Tm6Ni2Ge [Immm]
functional: r2SCAN
mean interband contribution to Im ε between 800 and 2500 nm: 39.5
volume-normalized absorption cross-section of a small spherical particle in water, averaged over λ = 700–1350 nm: 5.7 μm² per μm³
volume-normalized absorption cross-section of a small spherical particle in water, averaged over λ = 400–700 nm: 16.5 μm² per μm³